First-principles data

According to PBEsol, Co2Pd2Mn in R3m has a volume of the conventional unit cell (hexagonal axes, 15 atoms) of 192.2 Å³ and a volume per atom of 12.81 Å³.
At the PBEsol level, Sc3CrC3 in Cmcm shows a unit cell volume of 364.0 Å³ and a number of atoms in the cell of 28.
At the PET-MAD-S 1.6 (machine-learned potential) level, Y3GaAlN5 in Cm shows a volume of the unit cell (Z = 2) of 251.4 Å³ and a volume per atom of 12.57 Å³.
According to PBE, CsAu3S2 in P-3m1 has a unit-cell volume of 199.4 Å³ and a number of atoms in the cell of 6.